First-principles data

cubic In2 Pd1 Pt1 (Fm-3m, cubic)
functional: r2SCAN+rVV10
magnetic moment: 0.00 μB/formula unit